According to r2SCAN meta-GGA, Sn2As5 (space group P-1) has a cell volume (Z = 2) of 347.3 Å³.

At the HSE06 hybrid DFT level, LuNbAl$_4$ (space group F$\bar{4}$3m, #216) shows a cell volume (Z = 4) of 416.0 Å³ and a volume per atom of 17.33 Å³.

According to GFN1-xTB (tight binding), B$_3$N$_2$As (space group I$\bar{4}$m2, #119) has a cell volume (12 atoms) of 99.01 Å³.

According to DFT (PBEsol), TaCoIrNi (space group Pmmm, #47) has a cell volume of 51.31 Å³ and a number of formula units Z of 1.